- V5W11 [P4/mmm]: r2SCAN meta-GGA g(E<sub>F</sub>) 0.41 per eV per atom
- Pt<sub>6</sub>AuIn [P4/mmm, #123]: r2SCAN meta-GGA minimum Pt–Au interatomic distance 2.82 angstrom, minimum Pt–In interatomic distance 2.82 angstrom, Pt–Pt nearest-neighbor distance 2.82 angstrom
- LiCaCoH<sub>6</sub>, slab cut parallel to the (110) plane, thickness t ≈ 9 Å: GGA-PBEsol calculated E<sub>g</sub> (direct) 1.837 eV
- BaCaSn [P-62m, #189]: r2SCAN meta-GGA number of 5p electrons per barium atom in filled states 6.0, barycentre of the filled part of the Ba 5p band referenced to the Fermi energy -14.19 eV, number of 5s electrons per tin atom in filled states 1.7, barycentre of the filled part of the Sn 5s band referenced to the Fermi energy -6.74 eV, number of 5p electrons per tin atom in filled states 4.5, barycentre of the filled part of the Sn 5p band referenced to the Fermi energy -1.32 eV
- ZrHg<sub>2</sub>Sb [I-4m2, #119], -2.4% (001) biaxial strain, out-of-plane dimension fixed: PET-MAD-S 1.6 (machine-learned potential) strain-induced change in total energy 16.14 meV atom⁻¹, avg. in-plane stress (+ = tension) -5.275 GPa
- Y3TaO7 [Cmcm], (011) surface: r2SCAN meta-GGA γ<sub>surf</sub> 1.05 J/m^2
- Nd<sub>3</sub>Mn<sub>3</sub>Fe<sub>8</sub>B<sub>4</sub> [P6/mmm, #191]: r2SCAN meta-GGA (remark: 4f moments left out) energy of antiparallel relative to parallel spins with identical cell and atomic positions 26.6 meV per magnetic atom, shift in FM stabilisation energy relative to antiparallel order for each 1% of volume expansion -0.45 meV per magnetic atom, volume change on going from antiparallel to parallel spin order -0.24 %, ratio of magnetic moment magnitudes, parallel to antiparallel spin order 1.00
- Pt2AuGe4 [R-3m]: r2SCAN meta-GGA Pt 5d projected DOS at the Fermi level (states/eV per Pt atom) 0.19, Au 5d projected DOS at the Fermi level (states/eV per Au atom) 0.14, Ge 4s projected DOS at the Fermi level (states/eV per Ge atom) 0.080, Ge 4p projected DOS at the Fermi level (states/eV per Ge atom) 0.31
- C<sub>15</sub>H<sub>14</sub>Cl<sub>2</sub>CuN<sub>6</sub>O<sub>2</sub> [P-1, #2]: r2SCAN+rVV10 number of 3d electrons per copper atom in filled states 9.3, mean energy of the filled copper 3d states measured from the valence band edge -2.01 eV, number of 2p electrons per carbon atom in filled states 2.8, mean energy of the filled carbon 2p states measured from the valence band edge -5.23 eV, number of 2p electrons per oxygen atom in filled states 4.1, mean energy of the filled oxygen 2p states measured from the valence band edge -4.99 eV
- Sr<sub>4</sub>Cu<sub>2</sub>Au<sub>5</sub> [P2/m, #10]: r2SCAN meta-GGA imaginary part of the interband dielectric function at 0.5 eV 69, imaginary part of the interband dielectric function at 0.75 eV 26, imaginary part of the interband dielectric function at 1 eV 18, imaginary part of the interband dielectric function at 1.25 eV 15, imaginary part of the interband dielectric function at 1.5 eV 15, imaginary part of the interband dielectric function at 2 eV 12
- Ca<sub>2</sub>IrAgC [P4/mmm, #123]: r2SCAN meta-GGA ħω_p 4.75 eV, RMS Fermi velocity 7.35 ×10⁵ m/s, ρ<sub>0λ</sub> product 16.4 ×10⁻¹⁶ Ω m², lowest free-carrier plasma energy 2.49 eV, highest plasma frequency ω<sub>p</sub> in any direction 7.43 eV, resistivity × MFP along the best axis 6.87 ×10⁻¹⁶ Ω m²
- Zn<sub>2</sub>Ge<sub>3</sub>O<sub>8</sub>(210) slab [P4<sub>3</sub>32, #212], top layer O (out of 4 O), then O, a half-occupied layer of Zn, Ge<sub>2</sub>O<sub>3</sub>, 3 O (out of 4 O) and 2 Zn, from the bulk band edges: r2SCAN meta-GGA E<sub>vac</sub> − E<sub>CBM</sub> 4.79 eV
- tongbaite (chrome carbide), C 1s level, reference: graphite, in space group 194: r2SCAN meta-GGA binding energy with respect to E<sub>F</sub> 282.97 eV, core-level shift -1.43 eV, initial-state contribution to the binding energy shift -0.10 eV, final-state contribution to the core-level shift -1.33 eV
- Ga<sub>1.5</sub>Fe<sub>0.5</sub>O<sub>3</sub> [R-3c, #167], random mixed crystal: r2SCAN+U formation enthalpy -2.03 eV/atom
- CoCr<sub>2</sub>Se<sub>3</sub>S [Cm, #8]: r2SCAN meta-GGA EFG tensor eigenvalue V<sub>zz</sub> for Co 6.77 ×10²¹ V/m², asymmetry parameter η of the Co EFG tensor 0.85, abs(C<sub>Q</sub>) for Co 68.8 MHz, max. NQR freq. (Co) 13.6 MHz, EFG tensor eigenvalue V<sub>zz</sub> for S 2.67 ×10²¹ V/m², asymmetry parameter η of the S EFG tensor 0.50
- AgScTe<sub>2</sub> [P-42<sub>1</sub>m, #113]: r2SCAN+rVV10 formation enthalpy -0.91 eV/atom
- TiTa2Mo6 [P-31m]: r2SCAN meta-GGA V/N 16.1 A^3/atom
- YSc<sub>5</sub> [P-62m, #189]: r2SCAN meta-GGA formation enthalpy 0.02 eV/atom
- HoCoIn<sub>5</sub> [P4/mmm, #123]: r2SCAN meta-GGA mean interband ε″ (800–2500 nm) 30
- SrHg<sub>3</sub>Ti<sub>4</sub>O<sub>12</sub>(611) slab [Im-3, #204]: r2SCAN meta-GGA γ<sub>surf</sub> 1.11 J/m^2
- YMoO3 [Pnma]: GGA-PBEsol (remark: not the ground state; doubtful) V/N 11.5 A^3/atom
- SrPd<sub>2</sub>AlSn [P4/nmm, #129]: r2SCAN meta-GGA number of 5p electrons per tin atom in filled states 3.0, barycentre of the filled part of the Sn 5p band referenced to the Fermi energy -2.66 eV
- SnO (001) [P4/nmm]/ZnS (100) [F-43m] interface: r2SCAN+rVV10 with HSE06 band edges valence band offset of the film with respect to the substrate 0.961 eV, conduction band offset of the film with respect to the substrate -2.20 eV
- LiScSSe [Cc, #9]: GGA-PBEsol Debye temperature from elastic constants 206.0 K